Calculations on BaRb<sub>4</sub>Ge<sub>3</sub>O<sub>9</sub> (C2, monoclinic) with r2SCAN meta-GGA yield a unit-cell volume (68 atoms) of 1254 Å³.
With GGA-PBEsol, we obtain for Cu2O (Pn-3m) a volume of the unit cell (6 atoms) of 75.77 Å³ and a volume per atom of 12.63 Å³.
Calculations on Rb<sub>2</sub>PoCl<sub>6</sub> (Fm-3m, cubic) with GGA-PBEsol yield a unit cell volume (Z = 4) of 1095 Å³.
Calculations on NbW3Mo2 (Imma) with GGA-PBEsol yield a unit cell volume (Z = 4) of 380.0 Å³ and a volume per atom of 15.83 Å³.
Calculations on InAuTi<sub>2</sub> (P4/mmm, tetragonal) with r2SCAN meta-GGA yield a volume of the unit cell of 72.40 Å³ and a number of atoms in the cell of 4.
Calculations on SrCaAs4O8 (Cm) with r2SCAN+D3(BJ) yield a cell volume (28 atoms) of 448.5 Å³.
Calculations on YSc3O6 (Ia-3) with r2SCANh yield a conventional cell volume of 1005 Å³, a number of atoms in the cell of 80 and a volume per atom of 12.56 Å³.
With GGA-PBEsol, we obtain for indium monophosphide (Cmc2<sub>1</sub>, orthorhombic) a unit cell volume of 202.6 Å³, a number of atoms in the cell of 8 and a volume per atom of 25.32 Å³.
Calculations on InAlP2 (P3m1) with GGA-PBE yield a unit cell volume (8 atoms) of 188.3 Å³.
With MS2, we obtain for tetragonal zircon bismuth vanadium tetraoxide a volume of the conventional unit cell of 342.7 Å³ and a number of atoms in the cell of 24.
With OFR2, we obtain for Sn<sub>2</sub>Ag (Fm-3m, cubic) a unit cell volume of 298.2 Å³ and a number of formula units Z of 4.
With r2SCAN meta-GGA, we obtain for Zn<sub>2</sub>CdHgTe<sub>4</sub> (P-4m2, tetragonal) a volume of the unit cell (8 atoms) of 254.6 Å³.
Calculations on Co4CuAg3 (P-6m2) with EAM (force field) yield a unit cell volume (8 atoms) of 109.5 Å³.
Calculations on zinc monoselenide with GGA-PBEsol yield a volume of the unit cell of 178.5 Å³ and a number of formula units Z of 4.
With rigid-ion Morse (force field), we obtain for SnSi<sub>2</sub>O<sub>6</sub> (C222, orthorhombic) a volume of the unit cell (18 atoms) of 302.6 Å³.
Calculations on ScSrS<sub>2</sub> (R-3m, rhombohedral) with r2SCAN meta-GGA yield a cell volume V (hexagonal axes, Z = 3) of 261.4 Å³ and a volume per atom of 21.78 Å³.
With r2SCAN meta-GGA, we obtain for MnNbSb (P4/nmm, tetragonal) a conventional cell volume of 104.4 Å³, a number of atoms in the cell of 6 and a volume per atom of 17.40 Å³.
With HSE06 hybrid DFT, we obtain for Pd<sub>6</sub>ScMg (P4/mmm, tetragonal) a unit cell volume of 124.6 Å³ and a number of atoms in the cell of 8.
With GGA-PBEsol, we obtain for CuPtCr<sub>2</sub> (P4/mmm, tetragonal) a unit cell volume of 50.61 Å³ and a number of formula units Z of 1.
With r2SCAN meta-GGA, we obtain for zincblende gallium mononitride a volume of the conventional unit cell (8 atoms) of 91.50 Å³.
With r2SCAN meta-GGA, we obtain for InSc<sub>23</sub>Ba<sub>24</sub>O<sub>60</sub> (Pm, monoclinic) a unit cell volume (Z = 1) of 1692 Å³.
With PET-OMat-S (machine-learned potential), we obtain for high quartz (silicon(IV) oxide) a cell volume V (9 atoms) of 126.2 Å³.
With r2SCAN meta-GGA, we obtain for In<sub>3</sub>Ca<sub>9</sub>O<sub>2</sub> (P-3m1, trigonal) a volume of the unit cell (Z = 1) of 359.5 Å³.
With SOGGA11, we obtain for Hg<sub>2</sub>CdMgS<sub>4</sub> (Pm, monoclinic) a volume of the conventional unit cell of 218.6 Å³, a number of formula units Z of 1 and a volume per atom of 27.33 Å³.
With GGA-PBE, we obtain for Li<sub>3</sub>OI (P6<sub>3</sub>/mmc, hexagonal) a conventional cell volume of 185.0 Å³ and a number of atoms in the cell of 10.
Calculations on copper with r2SCAN meta-GGA yield a volume of the conventional unit cell (4 atoms) of 45.92 Å³ and a volume per atom of 11.48 Å³.
Calculations on BAl<sub>4</sub>P<sub>4</sub>As (R3m, rhombohedral) with GGA-PBEsol yield a cell volume V (hexagonal axes, Z = 3) of 575.4 Å³.
Calculations on YMnFe2Al9 (C2/m, no. 12) with GGA-PBE yield a volume of the unit cell (26 atoms) of 396.0 Å³.
Calculations on orthorhombic ZnGeN2 (Pna21) with MACE-MPA-0+D3(BJ) (machine-learned potential) yield a cell volume of 185.5 Å³, a number of atoms in the cell of 16 and a volume per atom of 11.60 Å³.
Calculations on brannerite-type cadmium metavanadate (C2/m, monoclinic) with PET-OMat-S (machine-learned potential) yield a cell volume (Z = 2) of 224.2 Å³.
Calculations on CsCl-type InPd with GGA-PBEsol yield a volume of the unit cell (Z = 1) of 34.25 Å³ and a volume per atom of 17.13 Å³.
With PET-MAD-S 1.6 (machine-learned potential), we obtain for Al<sub>4</sub>Sb<sub>3</sub>As (P-43m, cubic) a unit cell volume of 222.5 Å³ and a number of formula units Z of 1.